Computed values

With PBEsol, we obtain for perovskite CsCaF3 a lowest optical phonon at the zone centre (negative if imaginary) of 84.26 cm⁻¹, a mean linear thermal expansion coefficient at 300 K of 17.12 10⁻⁶/K, a mean Grüneisen parameter at 300 K of 1.306, a heat capacity at constant pressure at 300 K of 116.85 J/(mol K) and an entropy at 298.15 K of 170.35 J/(mol K).
With PET-OMAD-S (machine-learned potential), we obtain for In2PSb in P-4m2 a lowest optical phonon at the zone centre (negative if imaginary) of 49.19 cm⁻¹, a mean linear thermal expansion coefficient at 300 K of 6.643 10⁻⁶/K, a mean Grüneisen parameter at 300 K of 0.776, a heat capacity at constant pressure at 300 K of 94.56 J/(mol K) and an entropy at 298.15 K of 155.44 J/(mol K).
Calculations on L21 HfCu2Al with PBEsol yield a lowest optical phonon at the zone centre (negative if imaginary) of 138.7 cm⁻¹, a mean linear thermal expansion coefficient at 300 K of 10.87 10⁻⁶/K, a mean Grüneisen parameter at 300 K of 1.757, a heat capacity at constant pressure at 300 K of 96.24 J/(mol K) and an entropy at 298.15 K of 137.60 J/(mol K).
With PBEsol, we obtain for CdPt in P-6m2, #187 a lowest optical phonon at the zone centre (negative if imaginary) of 83.62 cm⁻¹, a mean linear thermal expansion coefficient at 300 K of 13.56 10⁻⁶/K, a thermal expansion coefficient across the c axis at 300 K of 16.09 10⁻⁶/K, a thermal expansion coefficient along the c axis at 300 K of 8.511 10⁻⁶/K, a mean Grüneisen parameter at 300 K of 2.749 and a heat capacity at constant pressure at 300 K of 50.96 J/(mol K).